Computed values

Task: estimate the r2SCAN+rVV10 result for Y6Sn2BiTe3 (C2/m, #12).
Answer: stiffness coefficient c46 -8.6 GPa

Task: estimate the r²SCAN result for Ti2PdPtGa2 (P-6m2, #187).
Answer: stiffness coefficient c11 306 GPa, stiffness coefficient c12 146 GPa, stiffness coefficient c13 97.0 GPa, stiffness coefficient c33 200 GPa and stiffness coefficient c44 41.9 GPa